Calculated properties

Ni3Hf (R-3m, rhombohedral) by DFT-r2SCAN (remark: metallic, and in good metals electrons carry most of the heat) → ratio of bulk modulus to shear modulus 2.18, vl 5.26 km/s, shear-wave speed cs 2.80 km/s, vm 3.13 km/s, Debye temperature 401 K, κL,min 1.1 W m⁻¹ K⁻¹
Y2Cu6Al (P-3m1) by DFT-r2SCAN (remark: metallic, and in good metals electrons carry most of the heat) → ratio of bulk modulus to shear modulus 3.12, vl 4.69 km/s, shear-wave speed cs 2.22 km/s, vm 2.50 km/s, Debye temperature 296 K, κL,min 0.80 W m⁻¹ K⁻¹
W2ZnCuO8 (P1, triclinic) by DFT-r2SCAN → ratio of bulk modulus to shear modulus 2.36, vl 4.99 km/s, shear-wave speed cs 2.60 km/s, vm 2.90 km/s, Debye temperature 388 K, κL,min 1.1 W m⁻¹ K⁻¹
Zr3AlN2 (P6_3/mmc, hexagonal) by DFT-r2SCAN (remark: metallic, and in good metals electrons carry most of the heat) → ratio of bulk modulus to shear modulus 1.44, vl 7.47 km/s, shear-wave speed cs 4.49 km/s, vm 4.96 km/s, Debye temperature 600 K, κL,min 1.5 W m⁻¹ K⁻¹
Cu5Ge (C2/m, monoclinic) by DFT-r2SCAN (remark: metallic, and in good metals electrons carry most of the heat) → ratio of bulk modulus to shear modulus 3.37, vl 4.85 km/s, shear-wave speed cs 2.24 km/s, vm 2.52 km/s, Debye temperature 327 K, κL,min 0.99 W m⁻¹ K⁻¹
zinc disulfate (ZnS2O7) (P-1, triclinic) by DFT-r2SCAN → ratio of bulk modulus to shear modulus 1.57, vl 4.48 km/s, shear-wave speed cs 2.63 km/s, vm 2.91 km/s, Debye temperature 367 K, κL,min 0.97 W m⁻¹ K⁻¹
AlVO3 (Pnma) by r²SCAN+U → ratio of bulk modulus to shear modulus 1.81, vl 9.43 km/s, shear-wave speed cs 5.32 km/s, vm 5.92 km/s, Debye temperature 851 K, κL,min 2.6 W m⁻¹ K⁻¹
Sn3Sr2O8 (C2/m, monoclinic) by DFT-r2SCAN → ratio of bulk modulus to shear modulus 2.47, vl 5.59 km/s, shear-wave speed cs 2.87 km/s, vm 3.21 km/s, Debye temperature 388 K, κL,min 1.0 W m⁻¹ K⁻¹
Ag4CuMg5 (P4/mmm, tetragonal) by DFT-r2SCAN (remark: metallic, and in good metals electrons carry most of the heat) → ratio of bulk modulus to shear modulus 2.13, vl 4.47 km/s, shear-wave speed cs 2.40 km/s, vm 2.68 km/s, Debye temperature 308 K, κL,min 0.77 W m⁻¹ K⁻¹
Zn4NiSc (Pmma, orthorhombic) by DFT-r2SCAN (remark: metallic, and in good metals electrons carry most of the heat) → ratio of bulk modulus to shear modulus 2.65, vl 4.77 km/s, shear-wave speed cs 2.39 km/s, vm 2.68 km/s, Debye temperature 323 K, κL,min 0.87 W m⁻¹ K⁻¹
BaCa5Au6 (P2/m) by DFT-r2SCAN (remark: metallic, and in good metals electrons carry most of the heat) → ratio of bulk modulus to shear modulus 2.63, vl 2.99 km/s, shear-wave speed cs 1.50 km/s, vm 1.69 km/s, Debye temperature 172 K, κL,min 0.39 W m⁻¹ K⁻¹
Rh2ZrY (P4/mmm, tetragonal) by DFT-r2SCAN (remark: metallic, and in good metals electrons carry most of the heat) → ratio of bulk modulus to shear modulus 3.60, vl 4.70 km/s, shear-wave speed cs 2.12 km/s, vm 2.39 km/s, Debye temperature 267 K, κL,min 0.70 W m⁻¹ K⁻¹
IrCaF6 (R-3, rhombohedral) by DFT-r2SCAN → ratio of bulk modulus to shear modulus 1.19, vl 2.55 km/s, shear-wave speed cs 1.60 km/s, vm 1.77 km/s, Debye temperature 213 K, κL,min 0.53 W m⁻¹ K⁻¹
In2Au2Ba (Pnma, orthorhombic) by DFT-r2SCAN (remark: metallic, and in good metals electrons carry most of the heat) → ratio of bulk modulus to shear modulus 3.20, vl 2.95 km/s, shear-wave speed cs 1.39 km/s, vm 1.56 km/s, Debye temperature 156 K, κL,min 0.36 W m⁻¹ K⁻¹
Na3PrB2O6 (P2_1/c, monoclinic) by DFT-r2SCAN → ratio of bulk modulus to shear modulus 2.27, vl 5.37 km/s, shear-wave speed cs 2.83 km/s, vm 3.16 km/s, Debye temperature 406 K, κL,min 1.1 W m⁻¹ K⁻¹
hexagonal gadolinium disilicide by DFT-r2SCAN (remark: metallic, and in good metals electrons carry most of the heat) → ratio of bulk modulus to shear modulus 2.35, vl 4.77 km/s, shear-wave speed cs 2.48 km/s, vm 2.78 km/s, Debye temperature 308 K, κL,min 0.75 W m⁻¹ K⁻¹
Ba8AgBi5 (I-4) by r²SCAN+rVV10 → ratio of bulk modulus to shear modulus 1.66, vl 2.72 km/s, shear-wave speed cs 1.57 km/s, vm 1.75 km/s, Debye temperature 149 K, κL,min 0.27 W m⁻¹ K⁻¹
Zn3BeO4 (I-42m) by DFT-r2SCAN → ratio of bulk modulus to shear modulus 2.70, vl 6.76 km/s, shear-wave speed cs 3.36 km/s, vm 3.78 km/s, Debye temperature 517 K, κL,min 1.6 W m⁻¹ K⁻¹
PdIrCaSi2 (I-4m2, tetragonal) by DFT-r2SCAN (remark: metallic, and in good metals electrons carry most of the heat) → ratio of bulk modulus to shear modulus 2.08, vl 5.19 km/s, shear-wave speed cs 2.81 km/s, vm 3.13 km/s, Debye temperature 363 K, κL,min 0.91 W m⁻¹ K⁻¹
C8H7BaNO5 (P-1, triclinic) by r²SCAN+rVV10 → ratio of bulk modulus to shear modulus 2.64, vl 4.28 km/s, shear-wave speed cs 2.15 km/s, vm 2.41 km/s, Debye temperature 332 K, κL,min 1.0 W m⁻¹ K⁻¹
Ta3TiC2As2 (P3m1, trigonal) by DFT-r2SCAN (remark: metallic, and in good metals electrons carry most of the heat) → ratio of bulk modulus to shear modulus 1.54, vl 5.99 km/s, shear-wave speed cs 3.53 km/s, vm 3.91 km/s, Debye temperature 484 K, κL,min 1.3 W m⁻¹ K⁻¹
YAgTeS (R-3m) by r²SCAN+rVV10 → ratio of bulk modulus to shear modulus 3.18, vl 3.99 km/s, shear-wave speed cs 1.88 km/s, vm 2.11 km/s, Debye temperature 214 K, κL,min 0.50 W m⁻¹ K⁻¹
AlIn2RhSc3Ge2 (Amm2, orthorhombic) by DFT-r2SCAN (remark: metallic, and in good metals electrons carry most of the heat) → ratio of bulk modulus to shear modulus 1.60, vl 5.48 km/s, shear-wave speed cs 3.20 km/s, vm 3.55 km/s, Debye temperature 396 K, κL,min 0.93 W m⁻¹ K⁻¹
Pd5Mg4Sc (P4/mmm, tetragonal) by DFT-r2SCAN (remark: metallic, and in good metals electrons carry most of the heat) → ratio of bulk modulus to shear modulus 3.37, vl 4.62 km/s, shear-wave speed cs 2.13 km/s, vm 2.40 km/s, Debye temperature 283 K, κL,min 0.77 W m⁻¹ K⁻¹